Calculated properties

| formula | symmetry | case | method | remark | result |
|---|---|---|---|---|---|
| Sr2TmReO6 | Fm-3m | - | DFT-r2SCAN | - | reflectance at 450 nm 13 %; reflectance at 550 nm 11 %; reflectance at 633 nm 9 %; reflectance at 650 nm 9 % |
| ordered CaTe0.5S0.5 | P63/mmc | - | r²SCAN + spin-orbit coupling | - | spin-splitting energy ΔE (VB) 0.00 meV; k-linear spin-splitting coefficient of the valence band 0.00 eV Å; conduction band spin-splitting energy 0.00 meV; k-linear conduction-band spin-splitting coefficient 0.00 eV Å |
| SrPd2F6 | C2/m | - | r²SCAN+rVV10 | - | Vzz(Sr) 5.16 ×10²¹ V/m²; EFG asymmetry (Sr) 0.26; size of the Sr NMR quadrupolar coupling CQ 38.1 MHz; highest ν_NQR(Sr) 6.31 MHz |
| Mg12Ag2AlGa | Cmmm | -1% biaxial strain in the (001) plane | DFT-PBEsol | - | distance from aluminum to the furthest atom in its first coordination sphere 3.241 angstrom; relative change in the (001) interplanar spacing 1.167 % |
| NdSb(100) (Fm-3m) contact on GeSe(100) (Pnma) | - | - | r²SCAN+rVV10 with HSE06 band edges | this method failed a lab check: a barrier's change between two metals on one substrate; 4f levels left out | φBn 0.739 eV; φBp 0.593 eV |
| AuSnAs2 | C2/m | - | DFT-r2SCAN | metallic, and in good metals electrons carry most of the heat | B/G ratio 2.01; longitudinal sound velocity 3.59 km s⁻¹; S-wave velocity VS 1.96 km s⁻¹; average sound velocity 2.19 km s⁻¹; Debye temperature 231 K; lower limit of lattice thermal conductivity 0.52 W m-1 K-1 |
| Mg2InSbO6 | R3 | p-type carriers | r²SCAN + spin-orbit coupling | - | absolute Seebeck coefficient S(T = 600 K) at doping level N = 1e+18 cm⁻³ 847 μV K⁻¹; absolute Seebeck coefficient S(T = 600 K) at doping level N = 1e+19 cm⁻³ 649 μV K⁻¹; absolute Seebeck coefficient S(T = 600 K) at doping level N = 1e+20 cm⁻³ 450 μV K⁻¹; absolute Seebeck coefficient S(T = 600 K) at doping level N = 1e+21 cm⁻³ 252 μV K⁻¹ |
| Rh3NiGa2 | P4/mmm | Pb_Ga, 1 out of 8 | HSE12 | doubtful: the cell isn't fully relaxed | electronic DOS in a window of about ±0.4 eV centered on the Fermi energy 0.218 states/eV per atom; spin polarisation in the vicinity of the Fermi level -35.25 %; total spin moment ms of the cell 6.858 Bohr magnetons; largest local spin magnetic moment μ_spin 1.474 Bohr magnetons |
| ordered Hf0.5Zr0.5O2 | Pc | W_Hf-Mg_Hf complex, atomically ordered alloy | PBE0 | the host may rearrange around Mg_Hf–W_Hf(+2); the host may rearrange around Mg_Hf(0) | pair binding energy (positive = bound) for (Mg_Hf-W_Hf) (q = +2) from Mg_Hf (q = 0) + W_Hf (q = +2) 0.38 eV |
| FeSb2 | Pnnm | - | DFT-r2SCAN | - | rms atomic displacement of iron per Cartesian direction at 298 K 0.071 angstrom; rms atomic displacement of antimony per Cartesian direction at 298 K 0.077 angstrom |
| Fe5CoGe6 | P2/m | - | DFT-r2SCAN | - | elastic shear modulus 73.0 GPa; Young's modulus 183 GPa; negative ratio of transverse to axial strain 0.25; calculated density 7.40 g/cm3; bulk modulus −V(∂P/∂V) 124 GPa; A^U 0.21 |
| C30H24CdN4O8 | P-1 | - | r²SCAN+rVV10 | - | formation energy per atom -0.3 eV per atom |
| MgAgAu2 | I4/mmm | - | DFT-r2SCAN | - | nearest-neighbour bond length d(Ag–Au) 2.88 angstrom; nearest-neighbour bond length d(Mg–Au) 2.88 angstrom |
| BeGeAs2 | I-42d | (114) surface plane | r²SCAN+rVV10 | may be polar | surface energy σ 1.2 J m⁻² |
| YCoGe | P4/nmm | - | DFT-PBEsol | - | atomic volume 17 Å³ per atom |
| Zr6CoGe2 | P-62m | - | DFT-r2SCAN | - | reflectance at 450 nm 49 %; reflectance at 550 nm 53 %; reflectance at 633 nm 53 %; reflectance at 650 nm 55 % |
| BaAuSnGe2 | I4mm | Mössbauer signal from 119Sn nuclei | DFT-r2SCAN | - | Sn Mössbauer isomer shift with respect to CaSnO3 or SnO2 2.03 mm/s; Mössbauer quadrupole splitting of tin 0.48 mm/s; Vzz(Sn) -5.74 ×10²¹ V/m²; EFG asymmetry (Sn) 0.00 |
| Mg2Mn3O8 | Pmn21 | - | r²SCAN+U | - | atomic volume 10 Å³ per atom |
| Co2P | Pnma | (111) surface plane | DFT-r2SCAN | - | surface energy σ 2.0 J m⁻² |
| RbSnF3 | Pmmn | - | DFT-HSE06 | - | calculated bandgap 4.5 eV |
| LiCu3 | R-3m | - | DFT-HSE06 | - | atomic volume 12 Å³ per atom |
| K2UI2Br4 | C2/m | - | r²SCAN+U | - | size of the I NMR quadrupolar coupling CQ 195 MHz; highest ν_NQR(I) 58.2 MHz; Vzz(Br) 6.76 ×10²¹ V/m²; EFG asymmetry (Br) 0.16; size of the Br NMR quadrupolar coupling CQ 50.5 MHz; highest ν_NQR(Br) 25.4 MHz |
| Cs3Sr2PaS6 | C2/m | at 300 K | r²SCAN+rVV10 | - | κL ∥ a (within one 100 nm grain) 1.4 W m-1 K-1; b-axis lattice thermal conductivity of a single 100 nm grain 1.3 W m-1 K-1; lattice thermal conductivity along the c axis within a single 100 nm grain 1.1 W m-1 K-1 |
| HfRhAu2 | P4/mmm | - | PET-OMat-S (machine-learned potential) | - | min. optical phonon freq. at Γ (imag. as negative) 67.17 cm⁻¹ |